Calculated properties

Crystal  Symmetry  Case  Functional  Remark  Result
SnNb2O6  C2/c  -  r2SCAN shifted to the HSE06 gap  -  n∞ 2.44; clamped-ion dielectric permittivity ε(∞) 5.94; refractive index n (λ = 589 nm) 2.62; birefringence Δn at long wavelengths 0.221; birefringence at a wavelength of 589 nm 0.330; threshold energy for direct absorption of 1 per micrometer 2.63 eV
InCd2AgS4  I-42m  -  DFT (r2SCAN)  signs depend on the cell's orientation  nonlinear optical coefficient d14 -13.0 pm/V
KLi6TaO6  R-3m  -  DFT (r2SCAN)  -  spin-orbit-corrected cohesive energy E_coh 4.88 eV per atom
ZnNiTcO4  P1  -  r2SCAN+U  -  dNN(Ni–O) 1.91 Å; dNN(Zn–O) 1.96 Å; dNN(Tc–O) 1.98 Å
WTl2Cl8  C2/m  -  r2SCAN+rVV10  -  hull distance 93 meV per atom; cohesive energy 3.21 eV per atom; ρ 4.32 g cm⁻³; E_form (SOC) -1.032 eV per atom
FeOCl-type TiNBr  -  aluminum at the titanium position, in equilibrium with the phases into which the crystal would decompose  r2SCAN+rVV10 with HSE06 band edges  -  defect formation energy at the valence band maximum (q = +1) 2.32 eV; defect formation energy at the valence band maximum (q = -1) 2.38 eV
Y4Ge3  I-43d  -  DFT (r2SCAN)  -  electronic density of states at the Fermi level N(EF) 0.055 per eV per atom
Ga3CoHf3  C2/m  -  DFT (r2SCAN)  -  per-atom electron population of the occupied Hf(5d) states 3.0; mean energy of the filled hafnium 5d states measured from the Fermi level -2.03 eV; per-atom electron population of the occupied Co(3d) states 7.8; mean energy of the filled cobalt 3d states measured from the Fermi level -1.89 eV; per-atom electron population of the occupied Ga(4s) states 1.1; mean energy of the filled gallium 4s states measured from the Fermi level -6.95 eV
MgRaGe  P4/nmm  -  DFT (r2SCAN)  -  6d-projected local density of states at the Fermi level per eV per radium atom 0.077; 4s-projected local density of states at the Fermi level per eV per germanium atom 0.001; 4p-projected local density of states at the Fermi level per eV per germanium atom 0.15
GaIn2Ca4  R-3m  -  DFT (r2SCAN)  -  per-atom electron population of the occupied In(5s) states 1.6; mean energy of the filled indium 5s states measured from the Fermi level -5.19 eV; per-atom electron population of the occupied In(5p) states 3.3; mean energy of the filled indium 5p states measured from the Fermi level -1.01 eV; per-atom electron population of the occupied Ga(4s) states 1.7; mean energy of the filled gallium 4s states measured from the Fermi level -5.65 eV
NiAs-type MgTe  P63/mmc  +3% biaxial strain in the (0001) plane  DFT (r2SCAN)  -  conduction-band effective mass 0.29 m0
Gd2SCl4  C2/c  neutral S-on-Cl antisite (next to 2 Gd), 28-atom cell  DFT-PBEsol  -  cell spin magnetic moment 57 μB; largest single-site spin moment (m_max) 6.936 μB
niobium diselenide (0001) (P63/mmc)/Te4O9(0001) (R-3) interface  -  -  r2SCAN+rVV10  -  minimum interfacial distance 3.26 Å; interface dipole 0.0629 eV
In3GaAs4  P2/m  -  PET-MAD-S 1.6 (machine-learned potential)  -  maximum zone-centre phonon frequency ω_max of the modelled cell 192.8 cm^-1
Au6PtMg  I4/mmm  -  DFT (r2SCAN)  -  bulk elastic modulus 148 GPa
Ga2Au2HfSc  P-6m2  -  DFT (r2SCAN)  -  average Bader volume of Sc 11.4 Å^3; average Bader volume of Hf 14.5 Å^3; average Bader volume of Au 24.8 Å^3; average Bader volume of Ga 17.0 Å^3